Simulation summary

Formula & Space group & System & measured & Theory & Remark & Result \\
\hline
Sc3Ru3GeP2 & P-62m & (0001) surface, ending in Ru3P2 over Sc3Ge and, on the other side, ending in Sc3Ge over Ru3P2 & - & r²SCAN & - & mean surface energy 2.41 J/m²; mean tensile surface stress averaged over directions 1.8 N/m \\
RbTlCdBr6 & P312 & - & - & r²SCAN+rVV10 & - & formation energy -1.04 eV per atom \\
hexagonal TaB$_2$(0001) on top of hexagonal ZrNi$_3$(0001) & - & - & - & r²SCAN+rVV10 & - & work of separation 4.91 J/m²; shortest distance across 2.42 Å; contact potential 0.22 eV \\
B4 Mo2 Ta1 & Immm, No. 71 & - & - & r²SCAN & - & unscreened plasma energy of free electrons 6.11 eV; least unscreened plasma energy over polarisations 5.54 eV; plasmonic quality −ε1/ε2 at 633 nm 0.70; sunlight absorbed by an opaque piece 32 %; daylight through a 10 nm film 22 %; width of hyperbolic range 0.00 eV \\
Au2 K2 P2 Se6 & C2/m, No. 12 & p-type transport & - & r²SCAN + SOC & The undoped crystal's own electrons and holes change the coefficient by 10 μV/K or more up to 10¹⁸ per cm³ at 900 K, and the second set's often at heavier doping and lower temperature too. Those values hang on the gap, and on giving electrons and holes the same relaxation time. r2SCAN usually makes a gap too narrow. HSE06 gives these bands a gap of 1.74 eV & Seebeck coefficient at 600 K (doping 1e+18 per cm³) 660 μV/K; Seebeck coefficient at 600 K (doping 1e+19 per cm³) 462 μV/K; Seebeck coefficient at 600 K (doping 1e+20 per cm³) 266 μV/K; Seebeck coefficient at 600 K (doping 1e+21 per cm³) 84 μV/K \\
lithiated spinel LiTiO$_2$ & - & - & LiTiO2 (Fm-3m): density 3.8 g/cm³ (powder, cubic, disordered Li and Ti) & r²SCAN & - & density 4.00 g/cm³; energy above competing phases 38 meV/atom; cohesive energy 5.82 eV/atom; states at Fermi level 0.42 per eV per atom \\
Pt1 Te6 Ti2 & P$\bar{3}$1m, No. 162 & - & - & r²SCAN+rVV10 & - & reflectance (450 nm) 47 %; reflectance (550 nm) 41 %; reflectance (633 nm) 39 %; reflectance (650 nm) 39 % \\
Ca1 Ga2 O4 & Pna2$_1$, No. 33 & - & - & r²SCAN & - & switching barrier upper bound 64.6 meV/atom; polar well depth upper bound 58.8 meV/atom; ideal switching field upper bound 238 MV/cm; non-polar reference's energy above the crystal 58.8 meV/atom \\
Ag2CuSbSe4 & I-42m & (100) surface, 8.6 Å film & - & PBEsol & - & surface energy 0.48 J/m² \\
Ca1 O3 Sr2 & P$\bar{3}$m1, No. 164 & at T = 600 K & - & r²SCAN & - & lattice thermal conductivity within one 100 nm grain (a) 2.9 W/(m K); lattice thermal conductivity within one 100 nm grain (b) 2.9 W/(m K); lattice thermal conductivity within one 100 nm grain (c) 2.5 W/(m K) \\
Pd12 Sc1 Sn3 & P4/mmm, No. 123 & - & - & r²SCAN & - & reflectance (450 nm) 61 %; reflectance (550 nm) 65 %; reflectance (633 nm) 64 %; reflectance (650 nm) 64 % \\
stannite-type CuZn$_2$GaS$_4$ & - & - & - & r²SCAN & signs depend on the cell's orientation & Pockels coefficient (r63) 1.56 pm/V; Pockels coefficient (r41) 1.45 pm/V \\